{"compound": "La2BiO2(103) on AlAs(110)", "method": "r2SCAN+rVV10 with HSE06 band edges", "remark": "this method failed a lab check: a barrier's change between two metals on one substrate", "electron Schottky barrier [eV]": 1.19, "hole Schottky barrier [eV]": 0.79}
{"compound": "AuRhS2", "space_group": "P2/c", "method": "r2SCAN shifted to the HSE06 gap", "refractive index in the long-wavelength limit": 3.64, "ion-clamped dielectric constant": 13.3, "index of refraction at 589 nm": 4.64, "birefringence Δn at long wavelengths": 0.384, "Δn(589 nm)": 1.021, "optical absorption edge at 1 μm⁻¹ (direct transitions only) [eV]": 1.04}
{"compound": "Cu2AlBO4", "space_group": "I-4", "method": "HSE06", "theoretical band gap [eV]": 2.17}
{"compound": "InB4PSbAs3", "space_group": "P1", "method": "RPA@r2SCAN", "formation energy from the elements [eV atom⁻¹]": 0.05}
{"compound": "anatase (TiO2)", "system": "+0.5% uniaxial deformation along [110]", "measured": "unstrained TiO2 (anatase, I41/amd): smallest direct gap = 3.5 eV", "method": "GFN1-xTB (tight binding)", "theoretical smallest direct gap [eV]": 1.766}
{"compound": "CaLaRh2", "space_group": "Fm-3m", "method": "r²SCAN", "partial DOS of Ca 3d states at EF per eV and Ca atom": 0.22, "partial DOS of La 5d states at EF per eV and La atom": 0.38, "partial DOS of La 4f states at EF per eV and La atom": 0.036, "partial DOS of Rh 4d states at EF per eV and Rh atom": 0.36}
{"compound": "MgNiO2", "space_group": "I4_1/amd", "system": "(001) in-plane biaxial strain of -1%", "method": "PBEsol", "remark": "not the ground state; without LO-TO splitting", "highest optical phonon frequency at Γ [cm^-1]": 514}
{"compound": "Sc3Ag2In3", "space_group": "P-62m", "method": "r²SCAN", "CIE 1976 lightness": 76, "a* value": 3, "CIELAB b*": 6, "C* value in CIELAB color space": 7}
{"compound": "Sc4CuC2", "space_group": "Cmcm", "method": "r²SCAN", "logarithmic derivative of the magnetic moment with respect to volume": 0.54, "modulus of hydrostatic compression [GPa]": 108}
{"compound": "CrSiPO", "space_group": "P4/nmm", "method": "r²SCAN", "Cr–O nearest-neighbor distance [angstrom]": 2.03, "Si–P nearest-neighbor distance [angstrom]": 2.33}
{"compound": "CoFe3V2O10", "space_group": "C2", "method": "r2SCAN+U", "G [GPa]": 47, "Young's modulus [GPa]": 126}
{"compound": "TiV2O6", "space_group": "Cm", "method": "r2SCAN+U", "bulk modulus [GPa]": 151}
{"compound": "CaMnTe2", "space_group": "P-3m1", "method": "r2SCAN+rVV10 and HSE06", "ion-clamped dielectric constant": 7.70, "lattice contribution to the static dielectric constant": 8.66, "refractive index (RI)": 2.77, "optical anisotropy Δn": 0.020, "reflectance in the transparent region below the gap": 0.221, "electronic polarisability [Å³ per formula unit]": 18.6}
{"compound": "Li2AgTcF8", "space_group": "Cmmm", "method": "r²SCAN", "net magnetic moment μ [Bohr magnetons per atom]": 0.00}
{"compound": "C17H22B10", "space_group": "P-1", "system": "at 1.5 GPa", "method": "PET-OMAD-S+D3(BJ) (machine-learned potential)", "lowest q = 0 optical phonon frequency ν_opt (minus sign if imaginary) [cm^-1]": 46.55}
{"compound": "AgCuHgSiS4", "space_group": "I-4", "method": "HSE06", "theoretical smallest direct band-gap energy Eg,dir [eV]": 1.50, "theoretical Eg (with SOC) [eV]": 1.49}